Crystal; Symmetry; Method; Result
Ag6Ge; P63/m; r2SCAN+rVV10; cell volume V (14 atoms) 237.6 Å³
Hf₂CS MAX phase; -; DFT-PBE; cell volume V (8 atoms) 119.7 Å³